[r2SCAN+rVV10] C18H18Cl2O (space group P-1): ΔE_hull = 189 meV/atom, cohesive energy = 4.86 eV per atom, crystallographic density Dx = 1.44 g/cm³
[r2SCAN+rVV10] Sr2OTe (space group P4/nmm): ΔE_hull = 1 meV/atom, cohesive energy = 4.85 eV per atom, crystallographic density Dx = 4.94 g/cm³, formation energy per atom including spin-orbit coupling = -2.536 eV per atom
[r2SCAN+rVV10] ordered Ba0.5Ca0.5Br2 (space group P2/c): ΔE_hull = 27 meV/atom, cohesive energy = 4.13 eV per atom, crystallographic density Dx = 3.96 g/cm³
[DFT-r2SCAN] Fr2SrP2O7 (space group C2/c): ΔE_hull = 0.0 meV/atom, crystallographic density Dx = 5.47 g/cm³, formation energy per atom including spin-orbit coupling = -2.683 eV per atom
[r2SCAN+rVV10] Cs2CaPaSe4 (space group P2/m): ΔE_hull = 0.0 meV/atom, cohesive energy = 4.50 eV per atom, crystallographic density Dx = 5.30 g/cm³, formation energy per atom including spin-orbit coupling = -1.817 eV per atom
[DFT-r2SCAN] CeCu4Hg (space group F-43m): ΔE_hull = 14 meV/atom, cohesive energy = 3.51 eV per atom, crystallographic density Dx = 10.5 g/cm³, formation energy per atom including spin-orbit coupling = -0.200 eV per atom
[DFT-r2SCAN] Ga4SnO8 (space group C2/m): ΔE_hull = 10 meV/atom, cohesive energy = 4.90 eV per atom, crystallographic density Dx = 5.81 g/cm³, formation energy per atom including spin-orbit coupling = -2.025 eV per atom
[DFT-r2SCAN] TlPr(SeO3)2 (space group C2/c) (remark: 4f levels left out): ΔE_hull = 10 meV/atom, crystallographic density Dx = 5.72 g/cm³, formation energy per atom including spin-orbit coupling = -1.642 eV per atom
[DFT-r2SCAN] rock-salt SrO (space group Fm-3m): ΔE_hull = 0.0 meV/atom, cohesive energy = 5.29 eV per atom, crystallographic density Dx = 5.01 g/cm³ [experiment: cohesive energy = 1002 kJ/mol (heats of formation), density = 4.99 g/cm³ (rock salt, 300 K, X-ray density)]
[DFT-r2SCAN] Cu5ScS4 (space group Immm): ΔE_hull = 97 meV/atom, cohesive energy = 4.17 eV per atom, crystallographic density Dx = 5.17 g/cm³
[r2SCAN+rVV10] SrIn2P2 (space group P21/m): ΔE_hull = 52 meV/atom, cohesive energy = 3.60 eV per atom, crystallographic density Dx = 4.89 g/cm³
[r2SCAN+rVV10] Sr2InPuS5 (space group Cmc2_1): ΔE_hull = 20 meV/atom, cohesive energy = 4.76 eV per atom, crystallographic density Dx = 5.22 g/cm³, formation energy per atom including spin-orbit coupling = -1.905 eV per atom
[DFT-r2SCAN] B4TeO8 (space group C2/c): ΔE_hull = 11 meV/atom, cohesive energy = 6.02 eV per atom, crystallographic density Dx = 4.41 g/cm³, formation energy per atom including spin-orbit coupling = -2.184 eV per atom
[DFT-r2SCAN] BaCaAs2O7 (space group P-1): ΔE_hull = 0.0 meV/atom, cohesive energy = 4.99 eV per atom, crystallographic density Dx = 4.41 g/cm³
[r2SCAN+U] Na3FeTe2O9 (space group C2/m): ΔE_hull = 99 meV/atom, crystallographic density Dx = 5.02 g/cm³, formation energy per atom including spin-orbit coupling = -1.494 eV per atom
[DFT-r2SCAN] YbAlAsO (space group Pmc2_1): ΔE_hull = 157 meV/atom, cohesive energy = 4.80 eV per atom, crystallographic density Dx = 6.13 g/cm³, formation energy per atom including spin-orbit coupling = -1.956 eV per atom